## MnFePt2Ni4 (P-4m2), 1 + 1 superlattice
SevenNet-0 (machine-learned potential) results
compression modulus: 146 GPa

## Na6Fe2(CO3)4(SO4) (Fddd)
r2SCAN+U results
theoretical smallest direct gap: 3.39 eV